DFT results

HSE gives SrLaHfTaO4N2 (P21) a magnetic moment per formula unit of 0.00 μB.

r²SCAN predicts that Cu3Au-type Ni3Pt has a magnetic moment per formula unit of 2.81 μB.

r²SCAN predicts that Ba3SrIr2 (P-3m1) has a magnetic moment per formula unit of 0.00 μB.

BLYP gives spinel NiCr2O4 (Fd-3m) a magnetic moment per formula unit of 4.00 μB.

r²SCAN gives Mg4Sc5Hf3N12 (C2/m) a magnetic moment per formula unit of 0.00 μB.

r2SCAN+U gives CaMnAl2O6 (Cmcm) a magnetic moment per formula unit of 0.00 μB.

r²SCAN predicts that Bi2Ge3Se6 (R3m) has a magnetic moment per formula unit of 0.00 μB.

r²SCAN gives Sr3RhO5 (P21/m) (remark: the magnetic order is undecided) a magnetic moment per formula unit of 1.00 μB.

GGA-PBEsol predicts that Sr2Rh2Co (Immm) (remark: other calculations of this phase find no net moment) has a magnetic moment per formula unit of 2.05 μB.

r2SCAN+rVV10 predicts that KNa2P (P63/mmc) has a magnetic moment per formula unit of 0.00 μB.

GGA-PBEsol predicts that MnFeNi6 (P4/mmm) has a magnetic moment per formula unit of 9.83 μB.

DFT-LDA predicts that fluorite-type CrH2 (remark: not the ground state; doubtful) has a magnetic moment per formula unit of 0.00 μB.

r²SCAN gives MnIrGa (Pnma) a magnetic moment per formula unit of 0.00 μB.

r²SCAN gives Ca9In2O12 (P-1) a magnetic moment per formula unit of 0.00 μB.

r²SCAN predicts that Fe2CoNi5 (Pbam) has a magnetic moment per formula unit of 11.25 μB.

r2SCAN+U gives Cu2MnF8 (Fmm2) a magnetic moment per formula unit of 0.00 μB.

BEEF-vdW predicts that CsGdZnTe3 (Cmcm) (remark: in its own antiferromagnetic order) has a magnetic moment per formula unit of 0.00 μB.

GGA-PBEsol gives Fr2CuF5 (P4/mmm) (remark: another spin order may be lower) a magnetic moment per formula unit of 1.00 μB.

r²SCAN gives Dy3BiGe3S12 (P1) (remark: 4f moments left out) a magnetic moment per formula unit of 0.00 μB.

r2SCAN+rVV10 gives Hg3Mo8Se16 (R-3m) a magnetic moment per formula unit of 0.00 μB.

r2SCAN+rVV10 predicts that OsV2N6H6 (P63/mcm) has a magnetic moment per formula unit of 0.00 μB.

r²SCAN gives CaFePdAs2 (I-4m2) a magnetic moment per formula unit of 0.00 μB.

r2SCAN+D4 gives Nb2NF7 (Ima2) a magnetic moment per formula unit of 0.00 μB.

r²SCAN gives Nb3B3C (Cmcm) a magnetic moment per formula unit of 0.00 μB.